[PET-OMat-S (machine-learned potential)] CaNiZnAl₂ [I4mm, #107]: C44 = 37.37 GPa, ν_VRH = 0.315, polycrystalline longitudinal elastic wave velocity vl = 5.254 km s⁻¹, aggregate shear-wave velocity VS = 2.732 km s⁻¹, Debye temperature ΘD from the average sound velocity = 345.8 K
[MACE-MPA-0 (machine-learned potential)] BaIrNiZn [R3m, #160]: C44 = 8.08 GPa, ν_VRH = 0.352
[PET-OMat-S (machine-learned potential)] Y2Co3Ru3Ni4 [P6/mmm], 1 + 1 superlattice: C44 = 66.01 GPa, ν_VRH = 0.314, polycrystalline longitudinal elastic wave velocity vl = 5.334 km s⁻¹, aggregate shear-wave velocity VS = 2.779 km s⁻¹, Debye temperature ΘD from the average sound velocity = 377.9 K
[MACE-MPA-0+D3(BJ) (machine-learned potential)] Mg₂Ga₂O₅ [R3m, #160]: C44 = 52.34 GPa, ν_VRH = 0.368, polycrystalline longitudinal elastic wave velocity vl = 6.986 km s⁻¹, aggregate shear-wave velocity VS = 3.196 km s⁻¹, Debye temperature ΘD from the average sound velocity = 481.0 K
[MACE-MPA-0 (machine-learned potential)] NbAg₂ [P6/mmm, #191], with the lattice vectors of NbCu₂: C44 = 67.34 GPa, ν_VRH = 0.370, polycrystalline longitudinal elastic wave velocity vl = 6.777 km s⁻¹, aggregate shear-wave velocity VS = 3.080 km s⁻¹, Debye temperature ΘD from the average sound velocity = 429.1 K
[MACE-MPA-0 (machine-learned potential)] ZrZn₂Sb [I-4m2, #119]: C44 = 60.77 GPa, ν_VRH = 0.243, polycrystalline longitudinal elastic wave velocity vl = 4.856 km s⁻¹, aggregate shear-wave velocity VS = 2.831 km s⁻¹, Debye temperature ΘD from the average sound velocity = 353.5 K
[PET-OMat-S (machine-learned potential)] Co₉ZnGa₂ [P4/mmm, #123]: C44 = 81.61 GPa, ν_VRH = 0.366, polycrystalline longitudinal elastic wave velocity vl = 5.240 km s⁻¹, aggregate shear-wave velocity VS = 2.405 km s⁻¹, Debye temperature ΘD from the average sound velocity = 356.6 K
[PET-OMat-S (machine-learned potential)] MgCdHg₂Se₄ [P3m1, #156], P3m1 configuration, 30% heteroatomic pairs: C44 = 13.41 GPa, largest normal-mode wavenumber at the simulation cell's Brillouin-zone center = 276.0 cm-1, relative energy taking the P3m1 atomic ordering with 20% unlike-species pairs as zero = 2.153 meV per atom, ν_VRH = 0.345, polycrystalline longitudinal elastic wave velocity vl = 3.248 km s⁻¹, aggregate shear-wave velocity VS = 1.580 km s⁻¹
[PET-OMAD-S (machine-learned potential)] RbYBiH [R3m, #160], with the lattice vectors of RbInBiH: C44 = 12.22 GPa, ν_VRH = 0.413, polycrystalline longitudinal elastic wave velocity vl = 2.405 km s⁻¹, aggregate shear-wave velocity VS = 0.927 km s⁻¹, Debye temperature ΘD from the average sound velocity = 99.34 K
[DFT (PBEsol)] ZnPtSn [F-43m]: C44 = 28.85 GPa, ν_VRH = 0.408, polycrystalline longitudinal elastic wave velocity vl = 3.753 km s⁻¹, aggregate shear-wave velocity VS = 1.480 km s⁻¹, Debye temperature ΘD from the average sound velocity = 186.2 K
[PET-OMAD-S+D3(BJ) (machine-learned potential)] Al₄Se₃SCl₄ [P3m1, #156]: C44 = 5.92 GPa, largest normal-mode wavenumber at the simulation cell's Brillouin-zone center = 562.7 cm-1, mixing energy relative to AlSCl and AlSeCl in the P3m1 structure = 1.719 meV per atom, ν_VRH = 0.275
[SevenNet-l3i5 (machine-learned potential)] BaRuPb2O6 [R-3]: C44 = 28.52 GPa, ν_VRH = 0.378, polycrystalline longitudinal elastic wave velocity vl = 3.661 km s⁻¹, aggregate shear-wave velocity VS = 1.622 km s⁻¹, Debye temperature ΘD from the average sound velocity = 212.9 K
[SevenNet-l3i5 (machine-learned potential)] IrCoNi2Si2 [P4mm]: C44 = 76.65 GPa, ν_VRH = 0.379
[MACE-MPA-0 (machine-learned potential)] Ti₃Au₅ [P4/mmm, #123]: C44 = 69.04 GPa, ν_VRH = 0.383
[PET-OMAD-S (machine-learned potential)] NbRu₅ [P-62m, #189]: C44 = 123.0 GPa, ν_VRH = 0.301, polycrystalline longitudinal elastic wave velocity vl = 6.223 km s⁻¹, aggregate shear-wave velocity VS = 3.317 km s⁻¹, Debye temperature ΘD from the average sound velocity = 458.3 K
[SevenNet-l3i5 (machine-learned potential)] TiAu₂In [P4/mmm, #123] (remark: doubtful: it relaxed to a cell whose proportions differ from the given one's by over 8%): C44 = 18.75 GPa, ν_VRH = 0.438, polycrystalline longitudinal elastic wave velocity vl = 3.286 km s⁻¹, aggregate shear-wave velocity VS = 1.091 km s⁻¹, Debye temperature ΘD from the average sound velocity = 139.1 K
[SevenNet-0 (machine-learned potential)] MgHf₂C [R-3m, #166]: C44 = 18.45 GPa, ν_VRH = 0.339, polycrystalline longitudinal elastic wave velocity vl = 3.901 km s⁻¹, aggregate shear-wave velocity VS = 1.927 km s⁻¹, Debye temperature ΘD from the average sound velocity = 243.1 K
[PET-OMAD-S (machine-learned potential)] PdSnSe₂ [R-3m, #166]: C44 = 49.41 GPa, ν_VRH = 0.345, polycrystalline longitudinal elastic wave velocity vl = 3.993 km s⁻¹, aggregate shear-wave velocity VS = 1.943 km s⁻¹, Debye temperature ΘD from the average sound velocity = 236.4 K
[DFT (PBEsol)] scheelite-type CaMoO₄: C44 = 32.87 GPa, ν_VRH = 0.307, polycrystalline longitudinal elastic wave velocity vl = 5.496 km s⁻¹, aggregate shear-wave velocity VS = 2.902 km s⁻¹, Debye temperature ΘD from the average sound velocity = 413.1 K [expt.: C44 36.8 GPa (powellite, single crystal, 298 K), Poisson's ratio 0.29, longitudinal speed of sound 5.601 km/s (tetragonal, single crystal, 298 K, Hill average of single-crystal constants, adiabatic, ultrasonic pulse), transverse speed of sound 3.066 km/s (tetragonal, single crystal, 298 K, Hill average of single-crystal constants, adiabatic, ultrasonic pulse), Debye temperature 432.8 K (298 K, from elastic constants, Hill average from single-crystal elastic constants, ultrasonic pulse)]
[PET-OMAD-S (machine-learned potential)] ZrNbSi₂Sb₂ [P4mm, #99], with the lattice vectors of ZrNbSi₂As₂: C44 = 140.6 GPa, ν_VRH = 0.259, polycrystalline longitudinal elastic wave velocity vl = 6.791 km s⁻¹, aggregate shear-wave velocity VS = 3.871 km s⁻¹, Debye temperature ΘD from the average sound velocity = 500.8 K